First-principles data

Task: estimate the PET-MAD-S 1.6 (machine-learned potential) result for Li2RaSnSe4 (space group I-42m).
Answer: second-order elastic constant C44 15.26 GPa, ν (Hill average) 0.328, v_L (polycrystal) 3.395 km/s, aggregate shear-wave velocity V_S 1.718 km/s and Debye temperature from elastic constants 187.0 K